First-principles data

* Co2MoSi3 (P-4m2): PET-OMat-S (machine-learned potential) unit cell volume 81.71 Å³, number of atoms in the cell 6, volume per atom 13.62 Å³
* monoclinic ZnAl2GeN4 (Pm): PET-MAD-S 1.6+D3(BJ) (machine-learned potential) unit cell volume (Z = 1) 86.36 Å³, volume per atom 10.79 Å³
* trigonal scandium carbide (Sc3C2) (P-3m1): MS1 unit cell volume 84.84 Å³, number of atoms in the cell 5
* Sr2MgIn3 (Cm): r2SCAN+rVV10 unit cell volume 355.1 Å³, number of atoms in the cell 12
* tetragonal lanthanum rhodium germanide (LaRhGe3) (I4mm): PBE unit cell volume 202.1 Å³, number of atoms in the cell 10
* tetragonal Y2Be2SiO7 (P-42_1m): r2SCAN unit cell volume (24 atoms) 252.2 Å³, volume per atom 10.51 Å³
* WZ AlAs: rSCAN unit cell volume (4 atoms) 91.57 Å³
* monoclinic calcium zinc tungsten oxide (CaZnW2O8) (P2): PBEsol unit cell volume (12 atoms) 143.2 Å³
* Li2TaNbSe6 (R3): PBEsol unit cell volume (hexagonal axes, 30 atoms) 644.5 Å³
* orthorhombic titanium niobium oxide (TiNbO4) (Cmmm): PBEsol unit cell volume (Z = 2) 132.1 Å³
* cubic SrSnO3: r2SCAN unit cell volume 67.27 Å³, number of atoms in the cell 5, volume per atom 13.45 Å³
* Li2CaBr4 (C2/m): PBEsol unit cell volume 388.8 Å³, number of formula units Z 2
* orthorhombic Sr2MoOS3 (Pca2_1): r2SCAN unit cell volume 1175 Å³, number of formula units Z 8
* La3Rh4Ga4 (C2/m): r2SCAN unit cell volume 459.4 Å³, number of formula units Z 2
* monoclinic sodium scandium chromium fluoride (NaScCrF6) (Pc): r2SCAN+U unit cell volume (Z = 2) 238.5 Å³, volume per atom 13.25 Å³
* monoclinic lanthanum arsenide (LaAs2) (P2_1/c): r2SCAN+rVV10 unit cell volume 301.0 Å³, number of formula units Z 4